Computed values

compound  space group  method  density of electronic states at ε_F [per eV per atom]
FeCo₄Al₅  #123  r2SCAN  0.20
MgNi₂Si  #194  r2SCAN  0.54
NbIr₈  #139  r2SCAN  0.76
Zr3MoRh2  P-3m1  r2SCAN  0.56
Sr₂CuAsP  #59  r2SCAN+rVV10  0.30
MnFe₂Rh₉  #123  r2SCAN  0.91
Y4Ag2AuGa  R-3m  r2SCAN  0.64
La2Ni4InP3  P-4m2  r2SCAN  0.47
YMgB  #63  r2SCAN  0.51
CaIrPt  #74  r2SCAN  0.50
Ca₂MgNi₃Ge₄  #115  r2SCAN  0.47
HfMnRh4Zn2  P4/mmm  r2SCAN  0.46
Ti2Te2S  P21/m  r2SCAN  0.44
fcc neptunium dihydride  -  r2SCAN  0.28
BiGaAsO₆  #163  r2SCAN  0.22
La3IrIn2  Cmmm  r2SCAN  0.94
LaScSi  #129  r2SCAN  0.60
V₆GaSb  #200  r2SCAN  1.24
LaVB4  P6/mmm  r2SCAN  0.20
MgZn₄Bi  #216  r2SCAN  0.29
Co₂RhGa₃  #123  r2SCAN  0.24
Hf₂AuZn₆  #164  r2SCAN  0.54
LaAuSb  #156  r2SCAN+rVV10  0.58
Y₄CPSe₂  #10  r2SCAN  0.23